* Sn2YLa [Amm2, no. 38]: r²SCAN cell volume 240.0 Å³, number of atoms in the cell 8
* TlCuO2 [R-3m, no. 166]: HSE06 volume of the conventional unit cell (hexagonal axes, 12 atoms) 180.8 Å³, volume per atom 15.07 Å³
* BiSbSe3 [C2, no. 5]: PBEsol unit cell volume (20 atoms) 538.6 Å³
* Cu2TaTi [Fm-3m, no. 225]: PBE cell volume V (Z = 4) 237.9 Å³
* HgTi3 [Pm-3m, no. 221]: LDA volume of the unit cell 65.83 Å³, number of atoms in the cell 4
* PbRuSr2O6 [P4/mmm, no. 123]: SevenNet-l3i5 (machine-learned potential) cell volume V (Z = 1) 142.3 Å³
* HgBiO3 [R3, no. 146]: r2SCAN+rVV10 volume of the conventional unit cell (hexagonal axes, 30 atoms) 439.5 Å³
* ReF4 [Fdd2, no. 43]: r2SCAN+rVV10 volume of the unit cell 519.6 Å³, number of formula units Z 8, volume per atom 12.99 Å³